DFT results

ScZr2P in Cmcm; DFT-r2SCAN; magnitude of C_Q(Zr): 6.52 MHz; maximum zirconium nuclear quadrupole resonance (NQR) frequency: 1.87 MHz; electric field gradient V_zz at P: -1.81 ×10²¹ V/m²; asymmetry parameter η of the P EFG tensor: 0.99
tetragonal Hf4Ta4TeSe3 in I4mm, No. 107; r2SCAN+rVV10+SOC; D(E) averaged from about 0.4 eV below to about 0.4 eV above E_F: 0.553 states/eV per atom